Calculations on Y2ScCu4Si4 in Immm, orthorhombic with DFT-r2SCAN yield a bulk modulus B0 of 117 GPa.